First-principles data

According to r2SCAN+U+rVV10, V2BrCl3 (space group C2/m) has a volume of the unit cell of 548.4 Å³, a number of formula units Z of 4 and a volume per atom of 22.85 Å³.
According to r2SCAN+rVV10, SrNiPdAs2 (space group I4/mmm) has a unit cell volume (Z = 4) of 362.2 Å³ and a volume per atom of 18.11 Å³.
According to r2SCAN+rVV10, CuPd5Ba12 (space group C2/m, monoclinic) has a cell volume (36 atoms) of 1630 Å³ and a volume per atom of 45.27 Å³.
According to DFT (LDA), ZnMgSe2 (space group R-3m, rhombohedral) has a volume of the unit cell (hexagonal axes, 12 atoms) of 225.5 Å³.
At the r2SCAN+rVV10 level, zinc-blende boron antimonide shows a unit cell volume (8 atoms) of 143.4 Å³.
According to DFT-PBEsol, tau-manganese aluminum (space group P4/mmm, tetragonal) has a volume of the unit cell of 25.53 Å³ and a number of formula units Z of 1.
According to DFT-PBEsol, Pd2PtNi7Ru2 (space group I4mm, tetragonal) has a unit-cell volume (Z = 2) of 288.7 Å³.
According to DFT (r2SCAN), BiVO4 (space group C2/c) has a cell volume of 589.0 Å³, a number of formula units Z of 8 and a volume per atom of 12.27 Å³.
According to r2SCAN+rVV10, HfAg2Se3 (space group C2/m, monoclinic) has a volume of the unit cell (Z = 4) of 528.0 Å³.
According to rev-vdW-DF2, ZrMo3S7Te (space group P3m1) has a unit cell volume of 236.0 Å³ and a number of atoms in the cell of 12.
At the PET-OMat-S (machine-learned potential) level, TaRu (space group Pnma) shows a unit cell volume (8 atoms) of 129.9 Å³ and a volume per atom of 16.24 Å³.
At the r2SCAN+rVV10 level, Bi2NOF11 (space group P1, triclinic) shows a cell volume V (Z = 1) of 206.2 Å³.
At the DFT (r2SCAN) level, PtTi2ScN (space group I4/mcm, tetragonal) shows a unit cell volume of 288.8 Å³ and a number of atoms in the cell of 20.
At the DFT-PBEsol level, Y3AgAl3Ge2 (space group P-62m) shows a volume of the conventional unit cell (9 atoms) of 178.8 Å³.
According to r2SCAN+rVV10, OsNiCaSi2 (space group I-4m2, tetragonal) has a cell volume V of 158.7 Å³ and a number of formula units Z of 2.
According to DFT-PBE, Ba2Hf2P3Br3 (space group P-6m2) has a cell volume V of 289.1 Å³ and a number of atoms in the cell of 10.
According to DFT-PBE, B1 calcium selenide has a unit cell volume (8 atoms) of 211.5 Å³.
According to DFT (r2SCAN), Sn2Hf4N3 (space group C2/m, monoclinic) has a volume of the conventional unit cell (18 atoms) of 280.4 Å³.
According to PET-OMAD-S (machine-learned potential), Ti3HfSi4 (space group Pmmm, orthorhombic) has a unit-cell volume of 119.5 Å³ and a number of atoms in the cell of 8.
According to DFT (r2SCAN), PtY2Se (space group P63/mmc, hexagonal) has a unit cell volume (Z = 2) of 195.2 Å³ and a volume per atom of 24.40 Å³.
According to PET-MAD-S 1.6 (machine-learned potential), CaYAg2Sn2 (space group P-3m1) has a unit-cell volume of 145.9 Å³ and a number of atoms in the cell of 6.
According to DFT (r2SCAN), RbO (space group Immm, orthorhombic) has a unit cell volume of 177.5 Å³, a number of atoms in the cell of 8 and a volume per atom of 22.19 Å³.
According to r2SCAN+rVV10, C5H8LiNO4 (space group P212121, orthorhombic) has a unit cell volume (76 atoms) of 633.8 Å³.
According to DFT-PBEsol, Ir5Mg2SiB2 (space group P4/mbm, tetragonal) has a volume of the conventional unit cell of 250.4 Å³ and a number of atoms in the cell of 20.
According to rev-vdW-DF2, W2SSe3 (space group C2/m, monoclinic) has a conventional cell volume of 480.0 Å³ and a number of atoms in the cell of 24.
According to SevenNet-l3i5 (machine-learned potential), Cu3Pt2Co3 (space group P4mm, tetragonal) has a conventional cell volume of 99.20 Å³ and a number of formula units Z of 1.
At the r2SCAN+D4 level, TaI4Br (space group I4, tetragonal) shows a unit cell volume (Z = 2) of 501.7 Å³.
At the DFT (LDA) level, Y3LaAs4 (space group Pm-3m, cubic) shows a conventional cell volume of 195.1 Å³ and a number of atoms in the cell of 8.
According to DFT-PBEsol, NbAs (space group Pmmn) has a unit cell volume of 340.4 Å³ and a number of atoms in the cell of 20.
According to DFT (r2SCAN), TiNiAl (space group Amm2) has a unit-cell volume of 331.9 Å³ and a number of formula units Z of 8.
At the vdW-DF-cx level, Y2CH2 (space group I-4m2, tetragonal) shows a unit cell volume (Z = 2) of 212.3 Å³ and a volume per atom of 21.23 Å³.
At the r2SCAN+D3(BJ) level, C5H5N3O (space group P-1) shows a cell volume V of 259.8 Å³, a number of formula units Z of 2 and a volume per atom of 9.277 Å³.